DFT results

At the a photodiode's simulation (drift-diffusion, with HSE06's gap and carriers and r2SCAN+rVV10's spectrum) level, CaPb₄Te₅ (C2/m, no. 12) (wavelength: 850, thickness: 600, diameter: 5, bias: 1.2, gap: HSE06, bands: hse06) shows a photodiode bandwidth of 32.97 GHz, a quantum efficiency at 850 nm of 100 %, a bandwidth-efficiency product of 32.97 GHz and a saturation current density of 18150.6 A/cm².